DFT results

formula; symmetry; case; method; remark; calculated band gap [eV]
monoclinic Na4TlF5; C2/m; -; HSE06 hybrid DFT; -; 3.98
monoclinic Li3Y2PuS6; C2/m; -; HSE06 hybrid DFT; -; 2.21
SrScTbS4; Pnma; random alloy; HSE06 hybrid DFT; 4f levels left out; 2.50
TiSn2S3Se3; R3; -; MS-PBEl; -; 0.28
Na2RuTeO6; R3; -; HSE06 hybrid DFT; -; 2.11
Cu4Al4Si7P12Se4; P1; -; HSE06 hybrid DFT; -; 2.04
trigonal Ga5AlAs2Sb4; P3m1; -; rSCAN; -; 0.00
monoclinic Ag4AsSe3; Cc; -; r2SCAN meta-GGA; -; 0.00